formula  space group  theory  daylight through a 10 nm film [%]  width of hyperbolic range [eV]  mean interband ε2 from 800 to 2500 nm
BaGaSbF  P4/nmm  r2SCAN+rVV10  40  0.87  0.46
Sr4Ag3Zn  Pmm2  DFT (r2SCAN)  46  0.00  32